Calculated properties

| Compound | Space group | Functional | ΔH_f [eV per atom] |
|---|---|---|---|
| RuPdSb6 | C2/m | r²SCAN | -0.28 |